* Sr₂PrSbO₆ (P2₁/c), at 600 K: r2SCAN meta-GGA frequency below which heat is carried (50%) 56 cm-1, frequency below which heat is carried (90%) 267 cm-1
* Sr₃La₄O₉ (Cc): r2SCAN meta-GGA distance to the next valence band 0.00 eV
* Mg₂Zr₂CuAgAu₂ (P4̄m2): r2SCAN meta-GGA bulk modulus 116 GPa
* LaMg₃N₃ (P2/c): r2SCAN meta-GGA net moment 0.0 μB/atom
* I4₁/amd tin(100)/P6₃/mmc nickel arsenide (101̄1) junction, lattice match 4: r²SCAN+rVV10 shortest distance across 2.52 Å, contact potential -0.682 eV
* Sc4Ru5Ga (P4/mmm): r2SCAN meta-GGA states at the Fermi level per eV per atom of its element (Sc 3d) 0.32, states at the Fermi level per eV per atom of its element (Ru 4d) 1.15, states at the Fermi level per eV per atom of its element (Ga 4s) 0.024, states at the Fermi level per eV per atom of its element (Ga 4p) 0.16
* Si₄O₅(PO₄)₂ (P1): r2SCAN meta-GGA net moment 0.0 μB/atom
* Cd₄SSeTe₂ (Amm2): mBEEF energy of formation -0.6 eV/atom
* Sr2Ca3LaTe6 (C2/m): r²SCAN+rVV10 states at the Fermi level per eV per atom of its element (Sr 4d) 0.24, states at the Fermi level per eV per atom of its element (Ca 3d) 0.23, states at the Fermi level per eV per atom of its element (La 5d) 1.27, states at the Fermi level per eV per atom of its element (La 4f) 0.13, states at the Fermi level per eV per atom of its element (Te 5s) 0.001, states at the Fermi level per eV per atom of its element (Te 5p) 0.032
* SrYB₁₂ (Fm3̄m): r2SCAN meta-GGA unscreened plasma energy of free electrons 4.09 eV, lowest plasmon 1.56 eV, interband onset 0.42 eV, width of clear window above plasmon 0.64 eV, sunlight absorbed by an opaque piece 60 %, daylight through a 10 nm film 79 %
* MgZrSb (P4/nmm): r2SCAN meta-GGA unscreened plasma energy of free electrons 2.99 eV, least unscreened plasma energy over polarisations 0.72 eV, lowest plasmon 15.63 eV, sunlight absorbed by an opaque piece 57 %, daylight through a 10 nm film 24 %, width of hyperbolic range 0.41 eV
* Mg₂AgZn (Pmmm): r2SCAN meta-GGA interband ε2 (3 eV) 3.8, interband ε2 (5 eV) 1.7
* CeHf₃O₈ (P1̄): r2SCAN meta-GGA calculated band gap 2.4 eV
* Ni2Cr2Se5 (P3): r²SCAN+rVV10 (remark: the magnetic order is undecided) largest atomic moment 3.05 μB, magnetisation 0.36 T, size of the spin polarisation at Fermi level 55 %, lead of parallel spins over the best other order -37 meV per magnetic atom
* Ta₃Mo (Cmmm): r2SCAN meta-GGA electrons per atom (filled shells, Ta 5d) 4.0, band centre from the Fermi level (filled shells, Ta 5d) -1.89 eV, electrons per atom (filled shells, Mo 4d) 5.3, band centre from the Fermi level (filled shells, Mo 4d) -1.95 eV
* Rb₃CrCl₆ (R3̄c): r²SCAN+U+rVV10 hole mass (in the ab plane) 11 m_e, hole mass (along c) 8.9 m_e
* Mg₂GeS₄ (Pnma), N_S, site 4c at 0.41 0.25 0.28: HSE06 hybrid DFT transition level above valence band (0/-1) 0.63 eV, transition level below conduction band (0/-1) 2.87 eV
* K₂TlIn₃O₆ (C2/m), Cd_In: r²SCAN, against HSE06's band edges defect's donor level, below the conduction-band bottom 2.05 eV, dopant acceptor level above the valence-band top 0.84 eV, defect's deepest level, from the nearer band edge 0.84 eV
* titanium orthosilicate (TiSiO₄) (F4̄3m): r2SCAN meta-GGA (remark: signs depend on the cell's orientation) electrons' part of the Pockels coefficient (r41) -3.12 pm/V
* silver arsenate (Ag₃AsO₄) (R3c): r2SCAN meta-GGA field gradient Vzz (Ag) 13.5 ×10²¹ V/m², field gradient's asymmetry (Ag) 0.58, field gradient Vzz (As) -1.95 ×10²¹ V/m², field gradient's asymmetry (As) 0.00, quadrupole coupling size (As) 14.6 MHz, highest NQR line (As) 7.32 MHz
* KAlB₁₄ (Imma): r2SCAN meta-GGA energy of formation -0.1 eV/atom
* ordered BeTe₀.₅Se₀.₅ (Pmm2): r²SCAN+rVV10 volume 20 Å³/atom
* Sr₂NiCuSn₄ (Amm2): r2SCAN meta-GGA interband ε2 (3 eV) 12, interband ε2 (5 eV) 6.3
* Tl₅Se₂Br (I4/mcm): r²SCAN shifted to the HSE06 gap + SOC refractive index at long wavelengths 3.57, electronic permittivity 12.8, refractive index at 589 nm 4.36, birefringence at long wavelengths 0.035, birefringence at 589 nm 0.252, onset of direct absorption at 1 per μm 0.86 eV
* YPt₇Sb₂P₂ (I4/mmm): r2SCAN meta-GGA states at the Fermi level per eV per atom of its element (Y 4d) 0.10, states at the Fermi level per eV per atom of its element (Pt 5d) 0.19, states at the Fermi level per eV per atom of its element (Sb 5s) 0.060, states at the Fermi level per eV per atom of its element (Sb 5p) 0.42, states at the Fermi level per eV per atom of its element (P 3p) 0.34
* TbCo2Si2 (I4/mmm): r2SCAN meta-GGA states at the Fermi level 0.44 per eV per atom
* Na2SrCdAs2 (Pmc21): HSE06 hybrid DFT calculated band gap 0.7 eV
* rock-salt CaO (Fm-3m), on the r2SCAN structure: r²SCAN0 calculated band gap 6.4 eV; vs experiment: band gap = 7.03 eV
* LiSrSeI (R3̄m): r²SCAN+rVV10 mean electron mass 0.60 m_e
* Sr₃BiP (Pnma): r²SCAN+rVV10 electron density of states mass 0.16 m_e, effective density of conduction states at 300 K 1.6e+18 per cm³, distance to the next conduction band 0.44 eV, hole mass 1.0 m_e, hole density of states mass 1.1 m_e, effective density of valence states at 300 K 2.7e+19 per cm³
* TaWMn₄ (F4̄3m): r2SCAN meta-GGA states at the Fermi level 0.94 per eV per atom
* Cs2K2OCl2 (I4/mmm): vdW-DF-C09 energy of formation -2.0 eV/atom